monoclinic intermetallic CaY3Ir (space group No. 11)
functional: DFT-r2SCAN
total spin mag. moment incl. SO coupling: 0.47 μB per formula unit

rhombohedral K2Al(IO3)6 (space group No. 148)
functional: DFT-r2SCAN
total spin mag. moment incl. SO coupling: 0.84 μB per formula unit

tetragonal strontium nickel antimonide (Sr5Ni2Sb) (space group No. 140)
functional: DFT-r2SCAN
total spin mag. moment incl. SO coupling: 0.26 μB per formula unit

cubic intermetallic Zr6GaSn (space group No. 200)
functional: DFT-r2SCAN
total spin mag. moment incl. SO coupling: 1.07 μB per formula unit

monoclinic lanthanum tin germanide (La8Sn2Ge) (space group No. 12)
functional: DFT-r2SCAN
total spin mag. moment incl. SO coupling: 1.18 μB per formula unit

tetragonal yttrium scandium gold oxide (Y2ScAuO) (space group No. 123)
functional: DFT-r2SCAN
total spin mag. moment incl. SO coupling: 0.19 μB per formula unit

tetragonal intermetallic HfNi6Al (space group No. 123)
functional: DFT-r2SCAN
total spin mag. moment incl. SO coupling: 0.55 μB per formula unit

orthorhombic intermetallic Ca6Pt2In (space group No. 71)
functional: DFT-r2SCAN
total spin mag. moment incl. SO coupling: 0.71 μB per formula unit

monoclinic Pb2Cu10O4(SeO3)4Cl7 (space group No. 8)
functional: r2SCAN+U+rVV10
total spin mag. moment incl. SO coupling: 2.99 μB per formula unit

hexagonal titanium gold indium carbide (Ti4AuInC2) (space group No. 187)
functional: DFT-r2SCAN
total spin mag. moment incl. SO coupling: 0.39 μB per formula unit

NaPu4O12 (space group C2/m)
functional: DFT-r2SCAN
total spin mag. moment incl. SO coupling: 8.41 μB per formula unit

Sc4RhSb (space group P21/m)
functional: DFT-r2SCAN
total spin mag. moment incl. SO coupling: 1.85 μB per formula unit

cubic intermetallic Gd4PtCd (space group No. 216)
functional: DFT-r2SCAN
total spin mag. moment incl. SO coupling: 3.80 μB per formula unit

rhombohedral manganese tin sulfide (Mn4SnS8) (space group No. 166)
functional: DFT-r2SCAN
total spin mag. moment incl. SO coupling: 14.10 μB per formula unit

tetragonal intermetallic Sc5Ir4Al (space group No. 123)
functional: DFT-r2SCAN
total spin mag. moment incl. SO coupling: 0.24 μB per formula unit

cubic hafnium zinc nitride (Hf6Zn6N) (space group No. 227)
functional: DFT-r2SCAN
total spin mag. moment incl. SO coupling: 1.62 μB per formula unit

cubic La6CBi2 (space group No. 225)
functional: r2SCAN+rVV10
total spin mag. moment incl. SO coupling: 1.90 μB per formula unit

cubic intermetallic TiV2Ir (space group No. 216)
functional: DFT-r2SCAN
total spin mag. moment incl. SO coupling: 0.85 μB per formula unit

Rb3YPu2O9 (space group P3m1)
functional: DFT-r2SCAN
total spin mag. moment incl. SO coupling: 1.87 μB per formula unit

tetragonal barium strontium bismuth oxide (Ba2Sr5Bi3O2) (space group No. 139)
functional: r2SCAN+rVV10
total spin mag. moment incl. SO coupling: 0.74 μB per formula unit

hexagonal lanthanum nickel antimonide (La6NiSb2) (space group No. 189)
functional: r2SCAN+rVV10
total spin mag. moment incl. SO coupling: 0.93 μB per formula unit

Ba3TaO6 (space group C2/m)
functional: DFT-r2SCAN
total spin mag. moment incl. SO coupling: 0.99 μB per formula unit

monoclinic silver iridium bromide (Ag3IrBr7) (space group No. 8)
functional: r2SCAN+rVV10
total spin mag. moment incl. SO coupling: 0.82 μB per formula unit

rhombohedral BaYbAsCl (space group No. 160)
functional: r2SCAN+rVV10
total spin mag. moment incl. SO coupling: 0.09 μB per formula unit

trigonal barium indium tin oxide (Ba3InSn2O9) (space group No. 164)
functional: DFT-r2SCAN
total spin mag. moment incl. SO coupling: 1.00 μB per formula unit